When Pm-3n V3Ge(100) on Fm-3m Ni(100) is calculated with r²SCAN+rVV10, the work of separation is 5.21 J/m², the shortest distance across is 2.32 Å and the contact potential is -0.63 eV.
We ran r2SCAN on RuIr2Ga3 (Cmmm) and found that its volume is 13.7 Å³ per atom.
We ran HSE06 on Bi₁₄CrO₂₄ (#1) and found that its net magnetic moment is 0.00 μB per atom.
When interstitial S in Zn8Se7S (F-43m) is calculated with HSE06, the zero phonon line (electron capture at charge +1) is 2.21 eV, the relaxation energy (electron capture at charge +1) is 0.43 eV, the mean phonon energy (electron capture at charge +1) is 37 meV, the lower bound on the Huang Rhys factor (electron capture at charge +1) is 11.7, the classical barrier to nonradiative capture (electron capture at charge +1) is 1.83 eV and the emission peak if radiative (electron capture at charge +1) is 1.78 eV.
We ran r2SCAN on ordered Ba₀.₅Sr₀.₅In (#225) and found that its electrons per atom (filled shells, Ba 5p) is 5.9, its band centre from the Fermi level (filled shells, Ba 5p) is -13.87 eV, its electrons per atom (filled shells, In 5s) is 1.7, its band centre from the Fermi level (filled shells, In 5s) is -5.08 eV, its electrons per atom (filled shells, In 5p) is 2.6 and its band centre from the Fermi level (filled shells, In 5p) is -1.11 eV.
When Co2PtNi (Pmmm) is calculated with PBEsol (remark: doubtful), the magnetocrystalline anisotropy (positive for an easy axis) is 0.504 meV/atom and the magnetocrystalline anisotropy per volume (positive for an easy axis) is 6.884 MJ/m³.
We ran HSE06 on AuCl₆K₂Sb (#1) and found that its calculated band gap is 3.79 eV.
We ran r²SCAN with HSE06 band edges on antisite gallium on the silicon sublattice in GaLiO₆Si₂ clinopyroxene (#15) (under the most favorable growth conditions for the defect) (remark: The perfect crystal gains by a distortion that a defect or a carrier set off in another calculation, so it is probably unstable at 0 K, and these numbers are for the undistorted form) and found that its formation energy with Fermi level at valence band top (charge 0) is 2.51 eV and its formation energy with Fermi level at valence band top (charge -1) is 3.96 eV.
When amorphous Si₀.₈₉₂N₀.₁₀₈:H (7 at.% H, ρ = 2.191 g/cm³) is calculated with r²SCAN+rVV10 (remark: a learned potential made the glass; this method failed its lab check; its conductivities tend to be low), the Allen-Feldman thermal conductivity (100 K) is 0.412 W/(m K), the Allen-Feldman thermal conductivity (150 K) is 0.538 W/(m K), the Allen-Feldman thermal conductivity (200 K) is 0.609 W/(m K), the Allen-Feldman thermal conductivity (250 K) is 0.650 W/(m K), the Allen-Feldman thermal conductivity (400 K) is 0.704 W/(m K) and the Allen-Feldman thermal conductivity (500 K) is 0.718 W/(m K).
We ran r²SCAN with HSE06 band edges on the fluorine vacancy in AlBaFO₄Sr₂ (#140) (under the most favorable growth conditions for the defect) and found that its formation energy with Fermi level at valence band top (charge +1) is -2.90 eV, its formation energy with Fermi level at valence band top (charge 0) is 0.30 eV and its formation energy with Fermi level at valence band top (charge -1) is 5.06 eV.
We ran RPA on Co₂GaTi (#225) (based on the r2SCAN crystal structure) and found that its cohesive energy is 4.36 eV per atom.
When Cu2MgSiSe4 (Pmn21) is calculated with r2SCAN, the largest shear thickness coupling k2 is 0.7 %, the largest clamped film e31f is 0.20 C/m² and the largest harvesting figure is 0.5 GPa.
We ran r2SCAN on CuGa₃Zr₂ (#8) and found that its field gradient Vzz (Cu) is 1.66 ×10²¹ V/m², its field gradient's asymmetry (Cu) is 0.27, its quadrupole coupling size (Cu) is 8.82 MHz and its highest NQR line (Cu) is 4.46 MHz.
We ran r2SCAN on Mg₃N₄SiSr (#88) (remark: without LO-TO splitting) and found that its highest zone-center phonon frequency is 847 cm⁻¹.
When tin monoarsenide (SnAs) (#107) is calculated with r²SCAN+rVV10, the plasma frequency is 7.30 eV, the rms Fermi velocity is 14.0 ×10⁵ m/s, the resistivity times mean free path is 13.3 ×10⁻¹⁶ Ω m², the lowest plasma frequency is 2.74 eV, the highest plasma frequency is 8.72 eV and the resistivity times mean free path along best axis is 9.37 ×10⁻¹⁶ Ω m².
We ran r2SCAN on AgCa₂Pd (#225) and found that its nearest neighbours (Ca–Ag) is 3.11 Å and its nearest neighbours (Ca–Pd) is 3.11 Å.